- PNO5 (Cc, no. 9): HSE06+D3 magnetic moment 0.00 μB/formula unit
- Ba4Au3Ga (Pmm2, no. 25): r2SCAN+rVV10 magnetic moment 0.00 μB per formula unit
- Zr3(CN2)N3 (Pmmm, no. 47): r²SCAN total magnetic moment per formula unit 0.00 μB
- Sc2SnO5 (C2/c): HSE net magnetic moment per formula unit 0.00 μB
- NaBaRhH6 (F-43m, no. 216): r²SCAN total magnetic moment 0.00 μB per formula unit
- NiMoF6 (R-3, no. 148): r²SCAN magnetic moment 0.00 μB/formula unit
- Li2RhP2 (Cmc21, no. 36): r²SCAN magnetic moment per formula unit 0.00 μB
- Sr5Ga2 (C2/c, no. 15): r²SCAN net moment 0.02 μB per formula unit